DFT-PBE run on trigonal ZrTaCH (space group No. 164) finished: net moment m per formula unit = 0.00 Bohr magnetons
r2SCAN+rVV10 run on orthorhombic Li4Ca3Si4 (space group No. 71) finished: net moment m per formula unit = 0.00 Bohr magnetons
r2SCAN+U run on tetragonal VMo2O6 (space group No. 136) finished: net moment m per formula unit = 5.00 Bohr magnetons
vdW-DF-cx run on TlCaI3 (space group Cmcm) finished: net moment m per formula unit = 0.00 Bohr magnetons
r2SCAN+rVV10 run on orthorhombic WCoSi (space group No. 62) finished: net moment m per formula unit = 0.00 Bohr magnetons
DFT (r2SCAN) run on monoclinic AgHgO2 (space group No. 14) finished: net moment m per formula unit = 0.00 Bohr magnetons
DFT (r2SCAN) run on cubic ScRhTe (space group No. 216) finished: net moment m per formula unit = 0.00 Bohr magnetons
HSE06+D3 run on Ga5As5H5I2BrCl2 (space group P3m1) finished: net moment m per formula unit = 0.00 Bohr magnetons
r2SCAN+rVV10 run on monoclinic RbLi2ErBr4Cl2 (space group No. 5) (remark: 4f moments left out) finished: net moment m per formula unit = 0.00 Bohr magnetons
r2SCAN+U run on orthorhombic CuMnCrO4 (space group No. 74) finished: net moment m per formula unit = 6.00 Bohr magnetons
DFT (r2SCAN) run on orthorhombic PdCo3B2 (space group No. 42) (remark: another spin order may be lower) finished: net moment m per formula unit = 4.26 Bohr magnetons
LDA+U run on rhombohedral chromic chloride finished: net moment m per formula unit = 3.0 Bohr magnetons
DFT-PBEsol run on tetragonal Li6BaZn2 (space group No. 123) finished: net moment m per formula unit = 0.00 Bohr magnetons
r2SCAN+rVV10 run on rhombohedral KMg4BiSb2 (space group No. 166) finished: net moment m per formula unit = 0.00 Bohr magnetons
revPBE run on rhombohedral ScVAs2 (space group No. 166) (remark: another spin order may be lower) finished: net moment m per formula unit = 1.67 Bohr magnetons
r2SCAN+rVV10 run on tetragonal BaRhCoSb2 (space group No. 119) (remark: another spin order may be lower) finished: net moment m per formula unit = 1.74 Bohr magnetons
DFT-PBE run on tetragonal Mn2NiCuSb2 (space group No. 115) finished: net moment m per formula unit = 8.57 Bohr magnetons
optB86b-vdW run on hexagonal HfBeB (space group No. 187) finished: net moment m per formula unit = 0.00 Bohr magnetons
r2SCAN+rVV10 run on tetragonal Sc2Mo (space group No. 129) (remark: the magnetic order is undecided) finished: net moment m per formula unit = 0.62 Bohr magnetons
r2SCAN+rVV10 run on triclinic Lu6CoBr10 (space group No. 2) finished: net moment m per formula unit = 1.00 Bohr magnetons
DFT (r2SCAN) run on orthorhombic TiMnSi2 (space group No. 55) finished: net moment m per formula unit = 0.00 Bohr magnetons
DFT (r2SCAN) run on monoclinic MnNbSn2 (space group No. 4) (remark: another spin order may be lower) finished: net moment m per formula unit = 3.22 Bohr magnetons
vdW-DF3-opt2 run on rhombohedral Ac2BiI2 (space group No. 166) finished: net moment m per formula unit = 0.00 Bohr magnetons
DFT-PBEsol run on tetragonal PrNiSi (space group No. 109) (remark: other calculations of this phase find no net moment) finished: net moment m per formula unit = 1.90 Bohr magnetons
DFT (r2SCAN) run on WNiP (space group Pnma) finished: net moment m per formula unit = 0.00 Bohr magnetons
DFT (r2SCAN) run on trigonal Y5VB6C3 (space group No. 156) (remark: the magnetic order is undecided) finished: net moment m per formula unit = 0.33 Bohr magnetons
DFT (r2SCAN) run on Ti4Ta3N8 (space group P4332) finished: net moment m per formula unit = 0.00 Bohr magnetons
PBE+D3 run on trigonal LiTa2Se4 (space group No. 164) finished: net moment m per formula unit = 0.00 Bohr magnetons
PBEsol+SOC run on hexagonal CeAgGe (space group No. 186) (remark: other calculations of this phase find no net moment) finished: net moment m per formula unit = 0.94 Bohr magnetons
r2SCANh run on hematite (diiron trioxide) finished: net moment m per formula unit = 0.00 Bohr magnetons
r2SCAN+U run on alpha-quartz-type ferric orthophosphate finished: net moment m per formula unit = 0.00 Bohr magnetons
DFT (r2SCAN) run on trigonal LiYbAlF6 (space group No. 163) finished: net moment m per formula unit = 0.00 Bohr magnetons